ordered Ba0.5Ca0.5Al2 (P-3m1, no. 164)
functional: DFT-r2SCAN
remark: metallic, and in good metals electrons carry most of the heat
bulk-to-shear modulus ratio: 1.47
speed of longitudinal sound waves: 5.31 km s⁻¹
transverse sound velocity: 3.17 km s⁻¹
average sound velocity: 3.51 km s⁻¹
θD: 365 K
theoretical minimum κL: 0.79 W/mK

ScCu6Si2 (P4/mmm, no. 123)
functional: DFT-r2SCAN
remark: metallic, and in good metals electrons carry most of the heat
bulk-to-shear modulus ratio: 2.92
speed of longitudinal sound waves: 5.50 km s⁻¹
transverse sound velocity: 2.67 km s⁻¹
average sound velocity: 3.00 km s⁻¹
θD: 378 K
theoretical minimum κL: 1.1 W/mK

Ni4RhGa5 (P4/mmm, no. 123)
functional: DFT-r2SCAN
remark: metallic, and in good metals electrons carry most of the heat
bulk-to-shear modulus ratio: 3.28
speed of longitudinal sound waves: 5.28 km s⁻¹
transverse sound velocity: 2.46 km s⁻¹
average sound velocity: 2.77 km s⁻¹
θD: 357 K
theoretical minimum κL: 1.1 W/mK

Nb4VRh5 (P4/mmm, no. 123)
functional: DFT-r2SCAN
remark: metallic, and in good metals electrons carry most of the heat
bulk-to-shear modulus ratio: 2.70
speed of longitudinal sound waves: 5.89 km s⁻¹
transverse sound velocity: 2.93 km s⁻¹
average sound velocity: 3.29 km s⁻¹
θD: 395 K
theoretical minimum κL: 1.1 W/mK

Sc4Ti3O12 (P1, no. 1)
functional: DFT-r2SCAN
bulk-to-shear modulus ratio: 2.14
speed of longitudinal sound waves: 8.35 km s⁻¹
transverse sound velocity: 4.48 km s⁻¹
average sound velocity: 5.00 km s⁻¹
θD: 676 K
theoretical minimum κL: 2.0 W/mK

Zn2TeSe (R3m)
functional: r2SCAN+rVV10
bulk-to-shear modulus ratio: 2.17
speed of longitudinal sound waves: 4.13 km s⁻¹
transverse sound velocity: 2.21 km s⁻¹
average sound velocity: 2.46 km s⁻¹
θD: 250 K
theoretical minimum κL: 0.55 W/mK

Sb3O4Cl (P2/c, no. 13)
functional: DFT-r2SCAN
bulk-to-shear modulus ratio: 2.18
speed of longitudinal sound waves: 3.43 km s⁻¹
transverse sound velocity: 1.83 km s⁻¹
average sound velocity: 2.04 km s⁻¹
θD: 231 K
theoretical minimum κL: 0.57 W/mK

Sr3Au2Sn3 (Cmcm)
functional: DFT-r2SCAN
remark: metallic, and in good metals electrons carry most of the heat
bulk-to-shear modulus ratio: 1.69
speed of longitudinal sound waves: 3.49 km s⁻¹
transverse sound velocity: 2.01 km s⁻¹
average sound velocity: 2.23 km s⁻¹
θD: 218 K
theoretical minimum κL: 0.45 W/mK

MgCr2S4 (Fd-3m, no. 227)
functional: DFT-r2SCAN
bulk-to-shear modulus ratio: 2.47
speed of longitudinal sound waves: 6.49 km s⁻¹
transverse sound velocity: 3.33 km s⁻¹
average sound velocity: 3.73 km s⁻¹
θD: 417 K
theoretical minimum κL: 1.0 W/mK

MnTaO4 (P-1, no. 2)
functional: r2SCAN+U
bulk-to-shear modulus ratio: 2.18
speed of longitudinal sound waves: 6.17 km s⁻¹
transverse sound velocity: 3.29 km s⁻¹
average sound velocity: 3.68 km s⁻¹
θD: 491 K
theoretical minimum κL: 1.4 W/mK

Ta4NiRh (I422)
functional: DFT-r2SCAN
remark: metallic, and in good metals electrons carry most of the heat
bulk-to-shear modulus ratio: 3.00
speed of longitudinal sound waves: 4.75 km s⁻¹
transverse sound velocity: 2.28 km s⁻¹
average sound velocity: 2.56 km s⁻¹
θD: 301 K
theoretical minimum κL: 0.81 W/mK

MgSe2 (Pnnm, no. 58)
functional: DFT-r2SCAN
bulk-to-shear modulus ratio: 1.93
speed of longitudinal sound waves: 4.56 km s⁻¹
transverse sound velocity: 2.52 km s⁻¹
average sound velocity: 2.81 km s⁻¹
θD: 293 K
theoretical minimum κL: 0.66 W/mK